Calculated properties

DFT (PBEsol) predicts that GaSb [Cmc2_1, no. 36] has a cell volume V (8 atoms) of 228.0 Å³.